DFT results

Formula & Space group & Method & Magnetisation [T] & Spin polarisation at Fermi level [%] \\
\hline
La2Am & R-3m & DFT-r2SCAN & 0.79 & 9 \\
Ti$_{5}$TaCo$_{6}$ intermetallic & No. 65 & DFT-r2SCAN & 0.46 & 72 \\